Simulation summary

Q: What does PET-OMAD-S (machine-learned potential) give for HgZnTe₂ (P3m1)?
A: The conventional cell volume is 124.9 Å³, the number of formula units Z is 1 and the volume per atom is 31.22 Å³.

Q: What does rev-vdW-DF2 give for h-boron nitride (P6₃/mmc)?
A: The conventional cell volume (4 atoms) is 35.97 Å³.

Q: What does r2SCAN give for RhSbTe (P2₁3)?
A: The unit-cell volume is 268.1 Å³, the number of formula units Z is 4 and the volume per atom is 22.34 Å³.

Q: What does r2SCAN give for TaNi₂Si₂ (I4/mmm)?
A: The conventional cell volume (Z = 2) is 126.5 Å³ and the volume per atom is 12.65 Å³.